Simulation summary

crystal & symmetry & system & functional & bulk modulus K [GPa] & observed \\
\hline
Ti3MnRu4 & P4/mmm & - & r2SCAN & 215 & - \\
tetragonal Cu₂NiTa & P4mm & - & HSE06 & 164 & - \\
monoclinic MnK₂P₂S₆ & P2₁/c & - & r2SCAN+rVV10 & 22 & - \\
orthorhombic Be₄SiN₄ & Pmm2 & - & r2SCAN & 234 & - \\
monoclinic FeTi₅ & C2/m & - & SevenNet-l3i5 (machine-learned potential) & 118 & - \\
rhombohedral zinc metasilicate & R3c & - & rigid-ion Morse (force field) & 190 & ZnSiO3 (ilmenite): bulk modulus 216 GPa (K' assumed 4, static compression XRD) \\
hexagonal Hf₇RbN₈ & P6̄m2 & - & r2SCAN & 207 & - \\
orthorhombic BiCu₂O₆P & Pnma & - & r2SCAN & 109 & - \\
orthorhombic Sn₃RuLa₄ & Pmm2 & - & r2SCAN & 56 & - \\
tetragonal BiCu₂Y₂ & P4/mbm & - & r2SCAN & 76 & - \\
orthorhombic molybdenum nickel boride & - & - & r2SCAN & 315 & - \\
Sr2MgPd4Al3 & P-4m2 & - & r2SCAN & 79 & - \\
monoclinic SrRb₂B₃CN₂ & C2 & - & r2SCAN+rVV10 & 40 & - \\
monoclinic Mg₃CaC₆ & Pm & - & PBEsol & 84 & - \\
CoNi2Zn3 & Cmmm & - & r2SCAN & 158 & - \\
tetragonal In₄SbSe₃ & I4/mmm & - & r2SCAN+rVV10 & 61 & - \\
Mg3ReH7 & P63/mmc & - & r2SCAN & 68 & - \\
monoclinic RhRuCa₂O₆ & C2/m & - & SevenNet-0 (machine-learned potential) & 141 & - \\
CsH2PO4 & P21 & - & r2SCAN & 23 & - \\
monoclinic Y₄PNS₂ & P2/m & - & r2SCAN & 105 & - \\
SrCo2PAs & I4mm & - & PBEsol & 84 & - \\
hexagonal AlAuZr & P6₃/mmc & - & PET-OMAD-S (machine-learned potential) & 122 & - \\
tetragonal SnGa₂ZnN₄ & I4̄ & - & MACE-MPA-0+D3(BJ) (machine-learned potential) & 156 & - \\
tetragonal GaMn₂Co₄Si & P4/mmm & 1 + 1 superlattice & PET-OMat-S (machine-learned potential) & 202 & - \\
cubic AgIrLa₄ & F4̄3m & - & r2SCAN & 51 & - \\
trigonal CTi₂ & P3̄m1 & on the lattice of CV2 & SevenNet-0 (machine-learned potential) & 358 & - \\
cubic Ta₃SiN₄ & Pm3̄m & - & r2SCAN & 295 & - \\
rhombohedral In₄BAs₄Sb & R3m & - & MACE-MPA-0 (machine-learned potential) & 56 & - \\
monoclinic TiLa₄AsTe₂ & P2/m & - & MACE-MPA-0 (machine-learned potential) & 44 & - \\
Hf3Ta2Si3 & P63/mcm & - & r2SCAN & 174 & - \\
hexagonal In₄Co₂Sc₃ & P6̄ & - & r2SCAN & 83 & - \\
tetragonal Ni₉Fe₂Ti & P4/mmm & - & r2SCAN & 212 & - \\